Calculated properties

We ran rVV10 on As4TeSe3Cl4 (P1) and found that its volume of the conventional unit cell is 314.2 Å³ and its number of atoms in the cell is 12.
We ran PET-MAD-S 1.6 (machine-learned potential) on CsPo (P6_3/mmc) and found that its unit cell volume (Z = 2) is 224.0 Å³.
We ran DFT-r2SCAN on CsLi2P (Pmmn) and found that its cell volume (Z = 2) is 201.2 Å³.
When RhNiSi3Ge (P2_1/m) is calculated with PET-OMat-S (machine-learned potential), the volume of the conventional unit cell (Z = 2) is 178.9 Å³ and the volume per atom is 14.91 Å³.